When TaV in P63/mmc, no. 194 is calculated with r²SCAN, the elastic constant (C11) is 304 GPa, the elastic constant (C12) is 172 GPa, the elastic constant (C13) is 151 GPa, the elastic constant (C33) is 328 GPa and the elastic constant (C44) is 56.6 GPa.